Simulation summary

At the r2SCAN meta-GGA level, rhombohedral Ir2Ge3 [R-3c] shows a unit cell volume (hexagonal axes) of 540.3 Å³ and a number of formula units Z of 6.
According to EAM (force field), tetragonal Au5Ni [P4/mmm] has a volume of the conventional unit cell (6 atoms) of 96.08 Å³ and a volume per atom of 16.01 Å³.
At the DFT (PBEsol) level, Cr5B6 [Cmmm] shows a volume of the conventional unit cell (22 atoms) of 174.0 Å³.
According to DFT-LDA, trigonal LiPd2Au9 [P-3m1] has a unit cell volume of 189.1 Å³ and a number of atoms in the cell of 12.
At the r2SCAN meta-GGA level, orthorhombic LaS2 [Pma2] shows a unit-cell volume (12 atoms) of 276.9 Å³.
According to r2SCAN meta-GGA, tetragonal YSiGeNbO8 [I-4m2] has a volume of the conventional unit cell (24 atoms) of 275.2 Å³.
At the r2SCAN+rVV10 level, monoclinic C12H13NO [P21] shows a conventional cell volume (Z = 2) of 462.8 Å³.
At the r2SCAN meta-GGA level, hexagonal TaBeB [P-6m2] shows a unit-cell volume of 29.61 Å³, a number of formula units Z of 1 and a volume per atom of 9.870 Å³.
At the DFT (PBE) level, orthorhombic Ta2NbCN2 [Imm2] shows a volume of the unit cell of 282.4 Å³ and a number of formula units Z of 4.
According to HSE06 hybrid DFT, stannite Cu2MgSnSe4 has a unit cell volume (Z = 2) of 388.5 Å³.
At the r2SCAN meta-GGA level, Cu3Al4ZrO12 [Im-3] shows a unit cell volume of 354.0 Å³ and a number of formula units Z of 2.
According to DFT (PBEsol), monoclinic ordered Ge1.5Si1.5N4 [Pm] has a cell volume (14 atoms) of 161.3 Å³.
At the DFT (PBE) level, monoclinic Pt4SiGe3 [Pm] shows a unit cell volume of 132.0 Å³, a number of formula units Z of 1 and a volume per atom of 16.51 Å³.
According to RPBE, C14 HfMn2 [P63/mmc] has a unit cell volume (Z = 4) of 177.1 Å³.
According to PET-OMat-S (machine-learned potential), orthorhombic La2Ru4SiGe3N2 [Amm2] has a unit-cell volume of 415.5 Å³, a number of formula units Z of 2 and a volume per atom of 17.31 Å³.
According to DFT (PBEsol), rhombohedral WMoSi3C5 [R3m] has a unit cell volume (hexagonal axes) of 338.4 Å³ and a number of atoms in the cell of 30.
According to r2SCAN+D4, monoclinic As2Te3 [C2/m] has a volume of the conventional unit cell of 587.5 Å³ and a number of formula units Z of 4.
According to r2SCAN meta-GGA, tetragonal CaPt2O4 [P42/mmc] has a cell volume V of 184.7 Å³ and a number of formula units Z of 2.
At the HSE06+D3 level, tetragonal HgF [I4/mmm] shows a unit cell volume (8 atoms) of 147.8 Å³ and a volume per atom of 18.47 Å³.
At the DFT-LDA level, trigonal Cu2Ga2Sn [P-3m1] shows a unit-cell volume (5 atoms) of 83.38 Å³.
At the DFT (PBEsol) level, Nd2ZnVO6 [P4/mmm] shows a cell volume V of 113.8 Å³ and a number of formula units Z of 1.
At the r2SCAN+rVV10 level, rhombohedral CaZnPBr [R-3m] shows a cell volume (hexagonal axes, 24 atoms) of 562.1 Å³.
According to optB86b-vdW, orthorhombic NiSO4 [Cmcm] has a unit cell volume (Z = 4) of 254.4 Å³ and a volume per atom of 10.60 Å³.
According to SevenNet-l3i5 (machine-learned potential), Y2Pd4In3 [P-3m1] has a cell volume V of 182.1 Å³, a number of atoms in the cell of 9 and a volume per atom of 20.23 Å³.
According to r2SCAN meta-GGA, orthorhombic Nd3Mn4Sn4 [Immm] has a cell volume V of 522.9 Å³, a number of formula units Z of 2 and a volume per atom of 23.77 Å³.
At the r2SCAN meta-GGA level, tetragonal RhPtAl2 [P4/mmm] shows a cell volume V of 55.20 Å³, a number of atoms in the cell of 4 and a volume per atom of 13.80 Å³.
According to DFT (PBEsol), rhombohedral MnMoF6 [R-3] has a volume of the unit cell (hexagonal axes) of 342.6 Å³ and a number of atoms in the cell of 24.
According to r2SCAN+rVV10, tetragonal Hf3P4 [P4/nmm] has a unit-cell volume of 248.5 Å³ and a number of formula units Z of 2.
According to DFT-LDA, orthorhombic GeCl2 [Pnma] has a unit cell volume (Z = 4) of 316.8 Å³.
At the BLYP level, GdAs [Fm-3m] shows a volume of the conventional unit cell of 215.8 Å³ and a number of formula units Z of 4.
At the DFT (PBE) level, tetragonal HoMn4Al8 [I4/mmm] shows a unit-cell volume (Z = 2) of 391.0 Å³.
At the HSE06 hybrid DFT level, orthorhombic KCaClBr2 [Cmcm] shows a volume of the unit cell (Z = 4) of 628.4 Å³.